Computed values

NaRuCl<sub>6</sub> (space group No. 166) by r2SCAN+rVV10 -> calculated energy gap 0.85 eV
Pb<sub>3</sub>Ge<sub>5</sub> (space group No. 21) by LAK -> calculated energy gap 0.00 eV